Compound	Theory	Remark	Result
Al0.375Ga0.625As0.375Sb0.625/Al0.0625Ga0.9375As0.25Sb0.75 heterostructure, (001) orientation, at the in-plane lattice constant of InP	HSE06 with spin–orbit coupling	-	electron barrier from the first layer into the second -0.199 eV; hole barrier from the first layer into the second -0.265 eV; calculated first layer's gap 1.163 eV; calculated second layer's gap 0.699 eV
AlxGa1−xN (x = 0.5)/AlxGa1−xN (x = 0.625) heterostructure, (0001) orientation, at the in-plane lattice constant of Al0.9375Ga0.0625N	HSE06 with spin–orbit coupling	-	electron barrier from the first layer into the second 0.180 eV; calculated first layer's gap 4.360 eV; calculated second layer's gap 4.683 eV
InxAl1−xSb (x = 0.875)/InxGa1−xSb (x = 0.75) heterostructure, (001) orientation, at the in-plane lattice constant of In0.75Ga0.25Sb	HSE06 with spin–orbit coupling	-	electron barrier from the first layer into the second -0.222 eV; hole barrier from the first layer into the second -0.0202 eV; calculated first layer's gap 0.319 eV; calculated second layer's gap 0.0768 eV
InAs1−xSbx (x = 0.625)/InxAl1−xSb (x = 0.5625) heterostructure, (001) orientation, at the in-plane lattice constant of InP0.125Sb0.875	HSE06 with spin–orbit coupling	a layer has next to no gap	electron barrier from the first layer into the second 0.835 eV; hole barrier from the first layer into the second 0.0454 eV; calculated first layer's gap -0.130 eV; calculated second layer's gap 0.751 eV
BaxPb1−xTiO3 (x = 0.5)/KTaO3 heterostructure, (001) orientation, at the in-plane lattice constant of NdScO3	a dielectric-dependent hybrid with spin–orbit coupling	this method failed a lab check: barrier for electrons	electron barrier from the first layer into the second 0.256 eV
InAs0.75P0.25/InAs0.375P0.625 on InAs0.625P0.375(001)	HSE06 with spin–orbit coupling	-	electron barrier from the first layer into the second 0.164 eV; hole barrier from the first layer into the second 0.152 eV; calculated first layer's gap 0.547 eV; calculated second layer's gap 0.864 eV
In0.1875Al0.0625Ga0.75As/In0.125Al0.6875Ga0.1875As heterostructure, (001) orientation, at the in-plane lattice constant of GaAs	HSE06 with spin–orbit coupling	-	electron barrier from the first layer into the second 0.384 eV; hole barrier from the first layer into the second 0.365 eV; calculated first layer's gap 1.12 eV; calculated second layer's gap 1.87 eV
LaxBi1−xScO3 (x = 0.5)/KTaO3 heterostructure, (001) orientation, at the in-plane lattice constant of La0.5Bi0.5ScO3	a dielectric-dependent hybrid with spin–orbit coupling	this method failed a lab check: barrier for electrons	electron barrier from the first layer into the second -0.986 eV
In0.4375Al0.5625As0.1875P0.8125/Al0.3125Ga0.6875As on GaAs(001)	HSE06 with spin–orbit coupling	-	electron barrier from the first layer into the second 0.108 eV; hole barrier from the first layer into the second -0.497 eV; calculated first layer's gap 2.107 eV; calculated second layer's gap 1.718 eV
NaNbO3/CaHfO3 on SrTiO3(001)	a dielectric-dependent hybrid with spin–orbit coupling	this method failed a lab check: barrier for electrons	electron barrier from the first layer into the second 3.027 eV
CdSe/Zn0.625Mg0.375S0.1875Te0.8125 heterostructure, (001) orientation, at the in-plane lattice constant of CdSe	HSE06 with spin–orbit coupling	-	electron barrier from the first layer into the second 1.12 eV; hole barrier from the first layer into the second -0.410 eV; calculated first layer's gap 1.39 eV; calculated second layer's gap 2.09 eV
Zn0.5Cd0.5S0.375Se0.625/Al0.875Ga0.125As0.25Sb0.75 heterostructure, (110) orientation, at the in-plane lattice constant of InP	HSE06 with spin–orbit coupling	this method failed a lab check: barrier for electrons	electron barrier from the first layer into the second 0.706 eV
InAs1−xPx (x = 0.0625)/InxAl1−xAs (x = 0.8125) heterostructure, (110) orientation, at the in-plane lattice constant of GaAs0.25Sb0.75	HSE06 with spin–orbit coupling	-	electron barrier from the first layer into the second 0.187 eV; hole barrier from the first layer into the second 0.136 eV; calculated first layer's gap 0.401 eV; calculated second layer's gap 0.723 eV
Zn0.9375Cd0.0625S/GaAs0.3125P0.6875 on Al0.9375Ga0.0625P(110)	HSE06 with spin–orbit coupling	this method failed a lab check: barrier for electrons	electron barrier from the first layer into the second 0.140 eV
CaTiO3/SrxPb1−xTiO3 (x = 0.5) heterostructure, (001) orientation, at the in-plane lattice constant of Sr0.5Pb0.5TiO3	a dielectric-dependent hybrid with spin–orbit coupling	this method failed a lab check: barrier for electrons	electron barrier from the first layer into the second -0.223 eV
AlxGa1−xAs (x = 0.1875)/AlAs heterostructure, (001) orientation, at the in-plane lattice constant of GaAs	HSE06 with spin–orbit coupling	-	electron barrier from the first layer into the second -0.0410 eV; hole barrier from the first layer into the second 0.478 eV; calculated first layer's gap 1.53 eV; calculated second layer's gap 1.97 eV
In0.75Ga0.25As0.625Sb0.375/AlAs1−xSbx (x = 0.875) heterostructure, (001) orientation, at the in-plane lattice constant of GaSb	HSE06 with spin–orbit coupling	-	electron barrier from the first layer into the second 1.194 eV; hole barrier from the first layer into the second 0.210 eV; calculated first layer's gap 0.105 eV; calculated second layer's gap 1.508 eV
AlxGa1−xAs (x = 0.25)/Al0.0625Ga0.9375As0.5625Sb0.4375 heterostructure, (001) orientation, at the in-plane lattice constant of GaAs	HSE06 with spin–orbit coupling	-	electron barrier from the first layer into the second 0.0188 eV; hole barrier from the first layer into the second -0.715 eV; calculated first layer's gap 1.62 eV; calculated second layer's gap 0.927 eV
Ge/GaAs0.6875Sb0.3125 on GaAs(110)	HSE06 with spin–orbit coupling	this method failed a lab check: barrier for electrons	electron barrier from the first layer into the second 0.107 eV
In0.75Al0.25As/In0.6875Al0.125Ga0.1875As on GaAs0.375Sb0.625(001)	HSE06 with spin–orbit coupling	-	electron barrier from the first layer into the second -0.130 eV; hole barrier from the first layer into the second -0.043 eV; calculated first layer's gap 0.864 eV; calculated second layer's gap 0.691 eV
β-In0.25Ga1.75O3/β-Al0.75Ga1.25O3 on β-Ga2O3(010)	a dielectric-dependent hybrid with spin–orbit coupling	-	electron barrier from the first layer into the second 1.01 eV; calculated first layer's gap 4.85 eV; calculated second layer's gap 5.78 eV
β-(AlxGa1−x)2O3 (x = 0.125)/β-AlGaO3 heterostructure, (010) orientation, at the in-plane lattice constant of β-Ga2O3	a dielectric-dependent hybrid with spin–orbit coupling	-	electron barrier from the first layer into the second 0.825 eV; calculated first layer's gap 5.24 eV; calculated second layer's gap 6.12 eV
In0.5Al0.5As0.5625P0.4375/InAs0.625P0.375 on InP(001)	HSE06 with spin–orbit coupling	-	electron barrier from the first layer into the second -0.709 eV; hole barrier from the first layer into the second -0.316 eV; calculated first layer's gap 1.72 eV; calculated second layer's gap 0.697 eV
La0.5Bi0.5Sc0.25Y0.75O3/LaGaxY1−xO3 (x = 0.5) heterostructure, (001) orientation, at the in-plane lattice constant of LaGa0.5Y0.5O3	a dielectric-dependent hybrid with spin–orbit coupling	this method failed a lab check: barrier for electrons	electron barrier from the first layer into the second 2.203 eV